When orthorhombic S7 Ta1 Y3 in Cmcm, No. 63 is calculated with DFT-PBEsol, the cell volume V (Z = 4) is 985.2 Å³.